Formula  Symmetry  Functional  Remark  Magnetic moment per formula unit [μB]
tetragonal ScPt<sub>2</sub>CuO<sub>6</sub>  P4<sub>2</sub>/nnm  DFT (r2SCAN)  -  0.00
K(BF4)Xe2  I-4  r²SCAN+rVV10  -  0.00
YPdAu4  R3m  DFT (r2SCAN)  -  0.00
rhombohedral GaFe<sub>9</sub>  R-3m  DFT (r2SCAN)  -  23.02
Zr3Cu2  P4/mmm  DFT (r2SCAN)  -  1.3
orthorhombic Ta<sub>2</sub>MgN<sub>4</sub>  Cmcm  DFT (r2SCAN)  -  0.00
tetragonal RuRb<sub>2</sub>Cl<sub>5</sub>  P4/mmm  r²SCAN+rVV10  -  0.00
trigonal Cr<sub>2</sub>PdSrO<sub>8</sub>  P-3  DFT (r2SCAN)  -  2.00
orthorhombic OsThSb<sub>3</sub>  Pbcm  DFT (r2SCAN)  -  0.00
orthorhombic VNb<sub>5</sub>  Cmmm  DFT (r2SCAN)  -  0.00
tetragonal Al<sub>4</sub>Ni<sub>2</sub>CoNb  P4/mmm  WC  another spin order may be lower  0.89
rhombohedral InCd<sub>3</sub>SbTe<sub>3</sub>  R3m  r²SCAN+rVV10  -  0.00
hexagonal FeMnP  P-62m  DFT (r2SCAN)  -  4.51
trigonal CrSeTe  P3m1  hybrid DFT (HSE06)  -  2.60
Ti5Be2B4  P-4m2  DFT (r2SCAN)  the magnetic order is undecided  0.26
rhombohedral FeLaSr<sub>2</sub>O<sub>6</sub>  R-3  PBEsol+U  another spin order may be lower  3.0